DFT results

crystal	symmetry	theory	result
CsMg4Bi3	P4/mmm	r2SCAN+rVV10	conventional cell volume (Z = 1) 264.8 Å³
PbSi6C7	R3m	PET-MAD-S 1.6 (machine-learned potential)	unit-cell volume (hexagonal axes, Z = 3) 479.7 Å³; volume per atom 11.42 Å³
chalcopyrite CuBSe2	-	hybrid DFT (HSE06)	unit-cell volume 271.3 Å³; number of atoms in the cell 16; volume per atom 16.96 Å³
NaCuO2	Cmcm	r2SCAN+U+rVV10	conventional cell volume (Z = 4) 200.6 Å³; volume per atom 12.54 Å³
Pb2GeSiO8	Cmm2	DFT-PBEsol	cell volume 267.6 Å³; number of formula units Z 2; volume per atom 11.15 Å³
RhB	I4/mmm	MS-B86bl	volume of the unit cell (Z = 4) 94.81 Å³
SiGe	P3m1	DFT (LDA)	unit cell volume 210.8 Å³; number of formula units Z 5
CaAgCuCl4	P4122	DFT (r2SCAN)	unit-cell volume 653.5 Å³; number of formula units Z 4; volume per atom 23.34 Å³
WO2	R3m	DFT (LDA)	unit cell volume (hexagonal axes, 9 atoms) 99.45 Å³
Ga3Al2N2As3	R3m	MACE-MPA-0 (machine-learned potential)	cell volume V (hexagonal axes, Z = 3) 534.1 Å³
SiGeO4	I41md	DFT-PBE	unit cell volume 213.0 Å³; number of formula units Z 4
Fe2PtPd	Pmmm	DFT-PBEsol	volume of the conventional unit cell (4 atoms) 53.27 Å³; volume per atom 13.32 Å³
K2MgCoH6	P-3m1	DFT-PBEsol	cell volume V 137.1 Å³; number of formula units Z 1
Pt2Al3	P-3m1	PET-MAD (a learned potential that was trained on r2SCAN), at its own relaxed structure and not DFT's	cell volume 80.05 Å³; number of formula units Z 1
Ag3SiF7	Cm	hybrid DFT (HSE06)	volume of the unit cell 320.5 Å³; number of formula units Z 2
BeLi2SiTe4	I-42m	mBEEF	volume of the unit cell 431.9 Å³; number of atoms in the cell 16